HSE06 gives a vacant Cu site in Ba2Cu2Cd2S5 [C2/m, monoclinic] (remark: further charges may be stable) a charge-state transition level (−/0) referenced to the VBM of 0.06 eV and a charge-state transition level (−/0) under the CBM of 2.14 eV.
HSE06 predicts that LaRhBi2 [I4/mmm, tetragonal] has a max. abs. magnetic moment per Rh atom (within atomic spheres) of 0.62 Bohr magnetons.
r2SCAN gives fluorite-type nickel disilicide an enthalpy of formation of -0.35 eV atom⁻¹. Measurements on it find a formation enthalpy of -94.2 kJ/mol (298 K).
r2SCAN gives Al4SiC4 [P63mc, hexagonal] a conduction band edge slope dE_c/dT at room temperature with fixed lattice parameters of -0.16 meV/K, a zero-point renormalization of the conduction band minimum at fixed lattice parameters of -100 meV and a fixed-lattice ΔE_CBM(300 K) of -123 meV.